DFT results

Calculations on Cr₃O₁₂RbTl₂ in P-3 with r2SCAN+rVV10 yield a volume of the unit cell (Z = 2) of 556.2 Å³ and a volume per atom of 15.45 Å³.